Computed values

- Cu2MgSiSe2S2 in Fmm2, orthorhombic: r2SCAN electron density of states mass 0.24 m_e, effective density of conduction states at 300 K 2.9e+18 per cm³, distance to the next conduction band 0.44 eV, hole mass 1.0 m_e, hole density of states mass 1.7 m_e, effective density of valence states at 300 K 5.8e+19 per cm³
- Ca2ScInO in P4/mmm: r2SCAN colour CIELAB (L*) 75, colour CIELAB (a*) 1, colour CIELAB (b*) 7, colour CIELAB (C*) 7
- YInTe2 in R3m, rhombohedral: r2SCAN+rVV10 hydrostatic bulk modulus 32.9 GPa
- ScRhGaAl4 in P4/mmm, tetragonal: r2SCAN field gradient Vzz (Ga) 3.03 ×10²¹ V/m², field gradient's asymmetry (Ga) 0.00, quadrupole coupling size (Ga) 12.5 MHz, highest NQR line (Ga) 6.27 MHz, field gradient Vzz (Al) 4.10 ×10²¹ V/m², field gradient's asymmetry (Al) 0.72
- HfPdNiAl in F-43m, cubic: r2SCAN lattice constant a 6.222 Å, density 10.22 g/cm³, mean distance to the nearest neighbour 2.694 Å, mean distance from Hf to its 8 nearest neighbours 2.694 Å
- SnSi3CGe3 in Amm2: HSE06 density of states within about 0.2 eV of the Fermi level 0.199 states/eV per atom
- Pt2Al in Pnma: r2SCAN states at the Fermi level 0.36 per eV per atom
- TaHf2S4TeSe in Cm: PET-OMat-S (machine-learned potential) (remark: doubtful: it includes the strain energy of another functional's geometry) formation energy -1.09 eV/atom